Crystal	Symmetry	Method	ΔE to next VB (same spin) [eV]
monoclinic CuZn2WO6	P2_1/c	DFT (r2SCAN)	0.00